Simulation summary

With HSE06 hybrid DFT, we obtain for SrMoF6 (C2/m) a calculated least direct gap of 2.30 eV.
Calculations on Sr2Au (No. 62) with r2SCAN meta-GGA yield an interband ε2 (0.5 eV) of 55, an interband ε2 (0.75 eV) of 32, an interband ε2 (1 eV) of 22, an interband ε2 (1.25 eV) of 22, an interband ε2 (1.5 eV) of 21 and an interband ε2 (2 eV) of 11.
Calculations on CrRu3 (No. 194) (double counting: fixed, bands: pbesol, kelvin: 600) with PBEsol+DMFT at 600 K with a fixed double counting yield a magnetic ions' share of the states at the poorer edge of the gap by DMFT, taken as 0 if there is no gap or a wide band sets it of 0.00 %.
Calculations on Cmce BaSiN2(010) on R-3m KLaTe2(11-20) with r2SCAN+rVV10 with HSE06 band edges yield a valence offset (film less substrate) of -0.25 eV and a conduction offset (film less substrate) of 1.93 eV.
With r2SCAN meta-GGA, we obtain for Pt2Cu3Zn4 (C2/m) a plasma frequency of 6.84 eV, a rms Fermi velocity of 9.75 ×10⁵ m/s, a resistivity times mean free path of 10.8 ×10⁻¹⁶ Ω m², a lowest plasma frequency of 5.74 eV, a highest plasma frequency of 7.75 eV and a resistivity times mean free path along best axis of 8.68 ×10⁻¹⁶ Ω m².
With r2SCAN meta-GGA, we obtain for Y2ScAlO6 (No. 14) an electron Frohlich coupling of 3.11, an electron polaron binding of 250 meV, an electron polaron mass of 2.8 m_e, a hole Frohlich coupling of 3.49, a hole polaron binding of 285 meV and a mean longitudinal polar phonon of 77 meV.
With r2SCAN+rVV10 with HSE06 band edges, we obtain for Pm_{Zn} in Zn3BeTe4 (No. 121) (site 2a: 0 0 0) a zero phonon line (hole capture at charge 0) of 1.90 eV, a relaxation energy (hole capture at charge 0) of 0.32 eV, a mean phonon energy (hole capture at charge 0) of 17 meV, a classical barrier to nonradiative capture (hole capture at charge 0) of 1.91 eV, an emission peak if radiative (hole capture at charge 0) of 1.57 eV and an emission width at 300 K (hole capture at charge 0) of 0.31 eV.
Calculations on spinel MgCr2S4 (start: r²SCAN) with DFT (r2SCAN) yield a band gap of the r2SCAN run from which G0W0 starts of 1.71 eV.
Calculations on Sc6Rh2Zn (No. 71) with r2SCAN meta-GGA yield a net moment of 0.00 μB per atom.
Calculations on HgCd4Te5 (R3m) (at 300 K) with r2SCAN+rVV10 yield a lattice thermal conductivity (a) of 1.5 W/(m K), a lattice thermal conductivity (b) of 1.5 W/(m K) and a lattice thermal conductivity (c) of 1.0 W/(m K).
Calculations on Fe6AlSn (No. 123) with r2SCAN meta-GGA yield an electrons per atom (filled shells, Fe 3d) of 6.8, a band centre from the Fermi level (filled shells, Fe 3d) of -2.68 eV, an electrons per atom (filled shells, Al 3p) of 2.8, a band centre from the Fermi level (filled shells, Al 3p) of -3.73 eV, an electrons per atom (filled shells, Sn 5s) of 1.4 and a band centre from the Fermi level (filled shells, Sn 5s) of -8.91 eV.
Calculations on Ba2ZnGa4Ge3 (P-4m2) with r2SCAN meta-GGA yield a field gradient Vzz (Ba) of -1.92 ×10²¹ V/m², a field gradient's asymmetry (Ba) of 0.96, a quadrupole coupling size (Ba) of 11.0 MHz, a highest NQR line (Ba) of 6.29 MHz, a field gradient Vzz (Zn) of -3.57 ×10²¹ V/m² and a field gradient's asymmetry (Zn) of 0.00.
With r2SCAN meta-GGA, we obtain for MnNiRh2Ga2 (No. 71) a shear modulus of 65 GPa and a Young's modulus of 174 GPa.
With r2SCAN meta-GGA, we obtain for Y5Ir2O12 (No. 12) (remark: without LO-TO splitting) a top optical phonon of 717 cm⁻¹.
With r2SCAN+U, we obtain for BaDy2NiO5 (No. 71) an elastic constant (C11) of 295 GPa, an elastic constant (C12) of 56.3 GPa, an elastic constant (C13) of 116 GPa, an elastic constant (C22) of 285 GPa, an elastic constant (C23) of 74.1 GPa and an elastic constant (C33) of 258 GPa.
With r2SCAN meta-GGA, we obtain for Ca3AsN (No. 62) a band edge's slope at 300 K (valence edge at a fixed lattice) of -0.01 meV/K, a band edge's zero point shift (valence edge at a fixed lattice) of 41 meV and a band edge's shift at 300 K (valence edge at a fixed lattice) of 33 meV.
Calculations on Se vacancy in BaSe3 (P-421m) (site 4e at 0.19 0.69 0.48, in the growth that favours it most) with r2SCAN+rVV10 with HSE06 band edges (remark: further charges may be stable) yield a formation energy with Fermi level in mid gap of 0.82 eV.
With r2SCAN meta-GGA, we obtain for the 119Sn Mössbauer spectrum of Mg2Ga2Sn (P4/mbm) an isomer shift against CaSnO3 or SnO2 (Sn) of 2.61 mm/s, a quadrupole splitting (Sn) of 0.37 mm/s, a field gradient Vzz (Sn) of -4.45 ×10²¹ V/m² and a field gradient's asymmetry (Sn) of 0.00.
Calculations on V6MoS14 (No. 176) with r2SCAN+D4 yield a calculated band gap of 0.00 eV.
Calculations on hexagonal Sb2Te with r2SCAN+rVV10 yield a plasmonic quality −ε1/ε2 at 633 nm of 0.22, a sunlight absorbed by an opaque piece of 31 %, a daylight through a 10 nm film of 9 %, a width of hyperbolic range of 0.00 eV and a mean interband ε2 from 800 to 2500 nm of 49.
Calculations on La2CoMnO6 (No. 12) with r2SCAN meta-GGA yield a volume of 11.7 Å³ per atom.
Calculations on Sr4Au2O (No. 11) with DFT (PBEsol) yield a density of states within about 0.4 eV of the Fermi level of 0.467 states/eV per atom.
Calculations on CaTi4(AsO4)6 (No. 148) with r2SCAN meta-GGA yield an electrons per atom (filled shells, O 2p) of 4.9 and a band centre from the valence band top (filled shells, O 2p) of -2.16 eV.
Calculations on Ca6Zn2Al (Immm) with r2SCAN meta-GGA (remark: metallic, and in good metals electrons carry most of the heat) yield a bulk over shear modulus of 1.82, a longitudinal sound speed of 4.52 km/s, a transverse sound speed of 2.54 km/s, a mean sound speed of 2.83 km/s, a Debye temperature of 268 K and a minimum lattice thermal conductivity of 0.54 W/(m K).
Calculations on InMoO4 (No. 15) (at a temperature of 600 K) with r2SCAN+U yield a median free path (heat carriers) of 6.0 nm, a median speed (heat carriers) of 2.9 km/s and a median lifetime (heat carriers) of 2.0 ps.
Calculations on Ca6MoO8 (No. 139) with HSE06 hybrid DFT yield a sizes of the largest moments within atomic spheres (Mo) of 1.10 μB.
With MACE-MPA-0 (machine-learned potential), we obtain for Rb2Zn2OSe2 (No. 12) an energy of formation of -1.15 eV per atom.
With r2SCAN meta-GGA, we obtain for Sn2(SO4)3 (No. 2) a shear modulus of 22.9 GPa, a Young's modulus of 55.5 GPa, a Poisson ratio of 0.21, a density of 3.76 g/cm³, a hydrostatic bulk modulus of 31.1 GPa and a universal anisotropy index of 0.95.
With r2SCAN meta-GGA, we obtain for V2CS (P63/mmc) an elastic constant (C11) of 281 GPa, an elastic constant (C12) of 70.4 GPa, an elastic constant (C13) of 125 GPa, an elastic constant (C33) of 312 GPa and an elastic constant (C44) of 131 GPa.
With r2SCAN meta-GGA, we obtain for amorphous Ta74Nb6Te20 oxide (remark: a learned potential made the glass) a static dielectric constant of 20.620.
Calculations on SrFe2PAs (I4mm) with r2SCAN meta-GGA yield a density of states within about 0.4 eV of the Fermi level of 0.617 states/eV per atom.
Calculations on Y3ReO7 (No. 20) with r2SCAN meta-GGA yield a shear modulus of 80.5 GPa, a Young's modulus of 206 GPa, a Poisson ratio of 0.28, a density of 6.48 g/cm³, a hydrostatic bulk modulus of 148 GPa and a universal anisotropy index of 0.24.